At the r2SCAN level, the complex formed by a nitrogen vacancy defect and a boron atom occupying a silicon lattice site (Vac_N–B_Si) in beta-Si3N4 shows a (0/2+) transition level above the valence band of 0.50 eV.

According to PBE0, the complex formed by a zinc interstitial and a nitrogen atom occupying an oxygen lattice site (Zn_i–N_O) in zincite (ZnO) has a (+/2+) double donor level above the valence band of 0.49 eV.

According to HSE06, the hydrogen interstitial (H_i) in CdZnSe2 (R3m) has a (−/+) transition level above the valence band of 1.49 eV and a (−/+) transition level below the conduction band of 0.24 eV.

At the r2SCAN with HSE06 band edges level, a mercury vacancy defect (Vac_Hg) in CuHg2InS4 (Pmn2_1) shows a (2−/0) transition level above the valence band of 0.24 eV and a (2−/0) transition level below the conduction band of 0.48 eV.